According to PBEsol+DMFT, V5Pt7 (space group C2/m) has a Sommerfeld coefficient of 35.40 mJ/(mol K²).

At the PBEsol+DMFT level, NbMo2Se2Te4 (space group P3m1) (-3% biaxial strain in the (0001) plane) shows a Sommerfeld coefficient of 10.395 mJ/(mol K²).